Simulation summary

| crystal | symmetry | theory | result |
|---|---|---|---|
| K₂CuIrH₆ | P3̄m1 | rev-vdW-DF2 | conventional cell volume 137.4 Å³; number of atoms in the cell 10 |
| Mg₂Pb₃GeSn₂Te₈ | C2/m | hybrid DFT (HSE06) | unit-cell volume 989.5 Å³; number of atoms in the cell 32 |
| CoAu₃Cl₆ | C2/m | r2SCAN+rVV10 | volume of the conventional unit cell 421.6 Å³; number of formula units Z 2 |
| MgRuIrGe | F4̄3m | SevenNet-l3i5 (machine-learned potential) | unit cell volume (Z = 4) 229.2 Å³ |
| BaSrRhO₃ | C2/m | r2SCAN+D3(BJ) | unit-cell volume 381.6 Å³; number of formula units Z 4; volume per atom 15.90 Å³ |
| HPN₂ | P2₁2₁2₁ | DFT (r2SCAN) | unit cell volume (16 atoms) 154.9 Å³; volume per atom 9.683 Å³ |
| half-Heusler HfIrSb | - | DFT (r2SCAN) | volume of the conventional unit cell (12 atoms) 249.2 Å³ |
| CuAlW₂O₈ | C2/c | DFT (r2SCAN) | unit-cell volume (48 atoms) 500.1 Å³ |
| K₂Sn₂S₅ | C2/c | LAK | cell volume V 977.4 Å³; number of formula units Z 4; volume per atom 27.15 Å³ |
| Mg₂Zn₃Se₄Te | R3m | SevenNet-0 (machine-learned potential) | unit cell volume (hexagonal axes) 786.0 Å³; number of formula units Z 3 |
| Ta₁₀NbV | C2/m | vdW-DF3-opt1 | unit cell volume (24 atoms) 415.1 Å³; volume per atom 17.30 Å³ |
| Ca₂Y₂O₅ | Pnma | DFT (r2SCAN) | conventional cell volume (Z = 4) 500.8 Å³ |